Calculated properties

| Formula | Symmetry | Functional | Cell volume V [Å³] | Number of formula units Z | Volume per atom [Å³] |
|---|---|---|---|---|---|
| Al<sub>2</sub>Os<sub>3</sub>Mn | P-3m1 | r2SCAN | 80.04 | 1 | 13.34 |